Simulation summary

According to r2SCAN meta-GGA, SnCdYb (space group No. 189) has an interband part of Im ε(ω) at a photon energy of 0.5 eV of 31, an interband part of Im ε(ω) at a photon energy of 0.75 eV of 37, an interband part of Im ε(ω) at a photon energy of 1 eV of 19, an interband part of Im ε(ω) at a photon energy of 1.25 eV of 17, an interband part of Im ε(ω) at a photon energy of 1.5 eV of 18 and an interband part of Im ε(ω) at a photon energy of 2 eV of 33.

At the r2SCAN meta-GGA level, Rh2Mn4As3 (space group No. 38) shows a plasma energy of 2.45 eV, an rms Fermi velocity ⟨v_F²⟩^(1/2) of 3.09 ×10⁵ m/s, a resistivity–mean free path product (ρλ) of 28.2 ×10⁻¹⁶ Ω m², a smallest principal plasma frequency of 1.59 eV, a largest intraband plasma frequency of 3.38 eV and a product of resistivity and electron mean free path along the most favourable axis of 15.8 ×10⁻¹⁶ Ω m².

At the HSE06 hybrid DFT level, Na on Sn's site next to interstitial H in alpha-SnO (space group P4/nmm) shows a magnetic moment (q = 0) of 0 μB.

According to DFT (PBEsol), the (10-10) Au2NiMg4 surface (space group No. 166) (3.9 Å slab) has a surface energy σ of 1.13 J/m^2.

According to DFT (PBEsol), Cd2Ba2O2SeTe (space group No. 156) (constrained to the Ba2Zn2O2SeTe lattice) (remark: doubtful) has a mean electronic dielectric constant ε_∞ of 6.092 and a zero-frequency electronic refractive index (directional average) of 2.468.

At the r2SCAN meta-GGA level, SnCdAg2S4 (space group No. 6) (ε_[100] = +3%, uniaxial) shows an energy difference ΔE with respect to the unstrained lattice of 3.738 meV per atom and an axial stress under uniaxial loading (tensile positive) of 1.645 GPa.

At the r2SCAN meta-GGA level, the (10-1) AuCuSeS3 surface (space group No. 11) (Se termination above 2 S) shows a direction-averaged surface stress (tensile positive) of -0.1 N/m.

At the r2SCAN meta-GGA level, amorphous 48.7Al2O3-25.2B2O3-26.1CaO (mol%) (remark: a learned potential made the glass) shows a static k value of 7.810.

At the r2SCAN+rVV10 level, P21/m TiS3(10-1) on I-42d CuAlS2(101) shows a work of separation of 0.394 J/m^2, a shortest nearest-neighbour distance across the interface of 2.22 Å and an interface dipole potential step ΔV of -0.307 eV.

According to r2SCAN meta-GGA, V3Zn4 (space group P21/m) has an elastic stiffness constant C11 of 209 GPa, an elastic stiffness constant C12 of 45.1 GPa, an elastic stiffness constant C13 of 95.1 GPa, an elastic stiffness constant C22 of 196 GPa, an elastic stiffness constant C23 of 96.6 GPa and an elastic stiffness constant C33 of 154 GPa.

At the HSE06 hybrid DFT level, TlAgMgSe2 (space group Cmme) shows a theoretical E_g (direct) of 1.98 eV, a theoretical band gap with SOC of 1.72 eV and a theoretical lowest direct bandgap including spin-orbit interaction of 1.87 eV.

According to r2SCAN+rVV10, amorphous Al43Ge42Si10Ga5 oxide (remark: a learned potential made the glass) has a harmonic specific heat at 500 K of 0.755 J/g·K and a harmonic specific heat at 600 K of 0.792 J/g·K.

According to r2SCAN+rVV10, the (20-3) CdPb2O2Cl2 surface (space group No. 12) (Cl termination above O) has a change in distance of the outermost Cl atoms from the slab midplane on relaxation of 0.13 Å.

At the r2SCAN meta-GGA level, A15 GaMo3 shows an RMS Fermi speed of 0.49 ×10⁶ m/s, an ω_log of 23 meV, a ħω̄_2 of 25 meV, an electron-phonon coupling constant λ times mean square phonon energy of 260 meV², a phonon energy ħω where cumulative λ(ω) reaches λ/2 of 23 meV and a maximum phonon energy of 37 meV.

According to r2SCAN+rVV10, CaSeO3 (space group P21/c) has a hole DOS mass m_dh of 2.1 mₑ, a valence-band effective DOS at room temperature of 7.5e+19 cm⁻³ and a ΔE(VB1–VB2) of 0.28 eV.

According to r2SCAN+rVV10, AsP (space group No. 166) has a vibrational free energy at 50 K of 39 meV per atom, a vibrational free energy at 100 K of 36 meV per atom, a vibrational free energy at 200 K of 20 meV per atom, a vibrational free energy at 298 K of -5 meV per atom, a vibrational free energy at 600 K of -126 meV per atom and a vibrational free energy at 1000 K of -344 meV per atom.